DFT results

Formula  Space group  Functional  Result
orthorhombic MnIn2SbO8  Cmmm  r2SCAN+U  total DOS at the Fermi energy calculated with SOC 0.17 per eV per atom
cubic ScWFe4  F-43m  DFT (r2SCAN)  total DOS at the Fermi energy calculated with SOC 0.80 per eV per atom; binding energy per atom relative to free atoms (SOC included) 4.93 eV per atom
monoclinic InIr3Te5  P2/m  DFT (r2SCAN)  total DOS at the Fermi energy calculated with SOC 0.22 per eV per atom
Cs3RbTl2F9  P-3m1  DFT (r2SCAN)  total DOS at the Fermi energy calculated with SOC 0.12 per eV per atom
monoclinic UTe4Cl6  C2/m  r2SCAN+rVV10  total DOS at the Fermi energy calculated with SOC 0.58 per eV per atom
monoclinic MnTeSe4  P2/m  r2SCAN+rVV10  total DOS at the Fermi energy calculated with SOC 0.27 per eV per atom
tetragonal Pt2ZnIn  I4/mmm  DFT (r2SCAN)  total DOS at the Fermi energy calculated with SOC 0.23 per eV per atom
monoclinic Na2TlNiO4  P2/m  r2SCAN+U  total DOS at the Fermi energy calculated with SOC 0.04 per eV per atom
monoclinic Au8InGa2  C2/m  DFT (r2SCAN)  total DOS at the Fermi energy calculated with SOC 0.24 per eV per atom
tetragonal Pd14InTe  P4/mmm  DFT (r2SCAN)  total DOS at the Fermi energy calculated with SOC 0.87 per eV per atom
hexagonal Zr4SnC2Te  P-6m2  DFT (r2SCAN)  total DOS at the Fermi energy calculated with SOC 0.33 per eV per atom
tetragonal LaRhIrP2  P4/nmm  DFT (r2SCAN)  total DOS at the Fermi energy calculated with SOC 0.51 per eV per atom; binding energy per atom relative to free atoms (SOC included) 5.66 eV per atom
orthorhombic La2Ge2Bi  Cmmm  r2SCAN+rVV10  total DOS at the Fermi energy calculated with SOC 0.38 per eV per atom
tetragonal LaIn2Bi  P4/mmm  r2SCAN+rVV10  total DOS at the Fermi energy calculated with SOC 0.50 per eV per atom
monoclinic Cs2InBi2  C2/m  r2SCAN+rVV10  total DOS at the Fermi energy calculated with SOC 0.16 per eV per atom
monoclinic Sc4SbTe4  C2/m  r2SCAN+rVV10  total DOS at the Fermi energy calculated with SOC 0.30 per eV per atom
trigonal AgRhIrO6  P-31c  DFT (r2SCAN)  total DOS at the Fermi energy calculated with SOC 0.59 per eV per atom
trigonal Au10Zn6Ga  P-31m  DFT (r2SCAN)  total DOS at the Fermi energy calculated with SOC 0.27 per eV per atom
monoclinic HfTi5C3  C2/m  DFT (r2SCAN)  total DOS at the Fermi energy calculated with SOC 0.60 per eV per atom; binding energy per atom relative to free atoms (SOC included) 6.49 eV per atom
trigonal Ba3Sr2Mg2Au4  P-3m1  r2SCAN+rVV10  total DOS at the Fermi energy calculated with SOC 0.66 per eV per atom
orthorhombic RuRh5Pt6  Immm  DFT (r2SCAN)  total DOS at the Fermi energy calculated with SOC 1.34 per eV per atom; binding energy per atom relative to free atoms (SOC included) 5.29 eV per atom
tetragonal FePdPtCu  I-4m2  DFT (r2SCAN)  total DOS at the Fermi energy calculated with SOC 0.40 per eV per atom
tetragonal Mg5Rh4Pt  P4/mmm  DFT (r2SCAN)  total DOS at the Fermi energy calculated with SOC 0.39 per eV per atom; binding energy per atom relative to free atoms (SOC included) 4.03 eV per atom
orthorhombic BaBiO3  Imma  DFT (r2SCAN)  total DOS at the Fermi energy calculated with SOC 0.18 per eV per atom